Computed values

Calculations on Mg<sub>2</sub>Sc<sub>2</sub>Ag<sub>3</sub> (R-3m) (on the lattice of Mg2Sc2Pt3) with HSE12 yield a calculated E<sub>gap</sub> of 0.00 eV.
Calculations on Bi<sub>2</sub>SO<sub>6</sub> (Ccce) with DD-RSH-CAM+SOC yield a calculated minimum direct energy gap of 3.928 eV.
Calculations on Fe<sub>8</sub>Ga (R-3) with DFT-r2SCAN yield a largest local moment of 2.78 μ_B, a μ_0M_s of 2.22 T, an absolute spin polarisation at the Fermi level of 34 % and a lowest energy among non-FM spin configurations, referenced to FM of 263 meV per magnetic atom.
With r²SCAN with HSE06 band edges, we obtain for substitutional magnesium on the scandium site in Li<sub>2</sub>ScIO<sub>6</sub> (R3) (in equilibrium with the phases into which the crystal would decompose) (remark: further charges may be stable) a ΔE<sub>f</sub>(q = +1) with the Fermi energy at the VBM of 1.32 eV, a ΔE<sub>f</sub>(q = 0) with the Fermi energy at the VBM of 1.20 eV and a ΔE<sub>f</sub>(q = -1) with the Fermi energy at the VBM of 2.56 eV.
With r²SCAN+rVV10 shifted to the HSE06 gap, we obtain for Sr<sub>6</sub>AsN<sub>2</sub>I<sub>3</sub> (C2/m) a calculated absorption threshold measured from the band-gap energy of 0.14 eV, a direct absorption edge (α = 10 μm⁻¹) of 3.13 eV, a linear absorption coefficient (direct transitions, 589 nm) of 0.00 per μm and a limiting efficiency of a 0.5-micrometre-thick solar cell based on the direct absorption spectrum of 9.3 %.
Calculations on RbKHgZnAs2 (P3m1) with r²SCAN+rVV10 yield an electronic density of states N(E<sub>F</sub>) with SO coupling of 0.013 per eV per atom.
Calculations on C<sub>24</sub>H<sub>20</sub>BRb (rubidium tetraphenylborate) (I-42m) with r²SCAN+rVV10 shifted to the HSE06 gap yield a RI (long-wavelength limit) of 1.76, an ε<sub>∞</sub> of 3.09, a refractive index n (λ = 589 nm) of 1.81, a long-wavelength Δn of 0.076, a 589 nm birefringence of 0.086 and an Abbe number V<sub>d</sub> of 22.
Calculations on La<sub>4</sub>Rh<sub>2</sub>Sn (Cc) with DFT-r2SCAN yield a (ρλ)_max (worst transport axis) of 78.8 ×10⁻¹⁶ Ω m².
With DFT-HSE06, we obtain for the (110) surface of ZrTiPd (P4/mmm) (9.0 Å film) (remark: doubtful: it includes the strain energy of another functional's geometry) a specific surface energy of 1.89 J m⁻².
With DFT-r2SCAN, we obtain for the (100) surface of TiGe (Pnma) (ending in Ge over Ti) a specific surface energy of 2.12 J m⁻².
With r²SCAN with HSE06 band edges, we obtain for a vacant zinc site in ZnBeSe<sub>2</sub> (I-42d) an emission linewidth at 300 K for electron capture by the -1 charge state of 0.36 eV.
Calculations on Rh<sub>2</sub>Co<sub>3</sub> (Fmmm) (at 10 GPa) with DFT-r2SCAN yield a calculated E<sub>gap</sub> of 0.00 eV.
With DFT-r2SCAN, we obtain for CuTi<sub>2</sub>S<sub>4</sub> (R-3m) a D<sub>calc</sub> of 3.87 g/cc.
With DFT-r2SCAN, we obtain for Tl2Pt2O7 (Fd-3m) (remark: without LO-TO splitting) an ω<sub>max</sub>(Γ) of 719 1/cm.
Calculations on Hf<sub>3</sub>MnFe<sub>2</sub> (P4/mmm) with DFT-r2SCAN yield an average Bader charge of Hf of 1.15 e, an average Bader charge of Mn of -0.90 e and an average Bader charge of Fe of -1.28 e.
Calculations on Sr<sub>2</sub>O(SO<sub>4</sub>) (C2/m) with DFT-r2SCAN yield an E<sub>hull</sub> of 78 meV/atom, a cohesive energy per atom of 5.08 eV/atom and a D<sub>calc</sub> of 3.87 g/cc.
With DFT-r2SCAN, we obtain for the (110) BaCu<sub>3</sub>InS<sub>4</sub> surface (Ama2) (terminated by 3 S over CuS, from the bulk band edges) a conduction band minimum below the vacuum level of 3.65 eV.
With DFT-r2SCAN, we obtain for Ba6Ag5Zn (Cmmm) a N_5d(E<sub>F</sub>) of Ba in states/(eV·Ba atom) of 1.26, a N_4d(E<sub>F</sub>) of Ag in states/(eV·Ag atom) of 0.038 and a N_3d(E<sub>F</sub>) of Zn in states/(eV·Zn atom) of 0.007.
Calculations on LiAlC (F-43m) with MS2 yield a volume of 9.8 Å^3/atom.
With DFT-r2SCAN, we obtain for Ca<sub>4</sub>Zn<sub>3</sub>Si (Pmm2) an unscreened free-electron (Drude) plasma energy of 3.27 eV, a smallest principal Drude plasma energy ħω_p of 1.71 eV, a ħω of the lowest plasmon of 10.99 eV, a −ε<sub>1</sub>/ε<sub>2</sub> at 633 nm of 0.87, a solar absorptance at zero transmittance of 39 % and a T<sub>vis</sub> of a 10 nm film of 46 %.
With r²SCAN with HSE06's shift, we obtain for a-TiO<sub>2</sub>-ZrO<sub>2</sub> (molar ratio 84:16) (remark: a learned potential made the glass) a calculated optical band gap E<sub>g</sub> from the Tauc plot of 4.049 eV and a n(633 nm) of 2.412.
Calculations on ordered AgBr<sub>0.2</sub>I<sub>0.8</sub> (I4/mmm) with optB88-vdW yield a calculated minimum direct energy gap of 2.021 eV.
Calculations on ZrMnC (P-62m) with DFT-r2SCAN yield a volume-normalized absorption cross section of a small nanosphere in water (400–700 nm) of 14 μm²/μm³ and a volume-normalized absorption cross section of a small nanosphere in water (700–1350 nm) of 4.3 μm²/μm³.
With DFT-r2SCAN, we obtain for Sc<sub>4</sub>MgHf (P4/mmm) a Hf NQCC (absolute value) of 904 MHz and a highest NQR transition frequency for Hf of 194 MHz.